Computed values

At the the study of a defect in HSE06 (with r2SCAN's lattice and size correction) level, the point defect Sn_Sc in scandium(III) selenide (Fddd) shows a defect's acceptor level by HSE06, above the valence-band top of 0.81 eV, a defect's deepest level by HSE06, from the nearer band edge of 0.68 eV and a Sn's donor level below the conduction-band bottom, by HSE06 of 0.79 eV.

According to the study of a defect in HSE06 (with r2SCAN+rVV10's lattice and size correction), the point defect O_N in cyanogen (Pbca) has a defect's acceptor level by HSE06, above the valence-band top of 5.39 eV, a defect's deepest level by HSE06, from the nearer band edge of 2.82 eV and a dopant donor level below the conduction-band bottom, by HSE06 of 3.26 eV.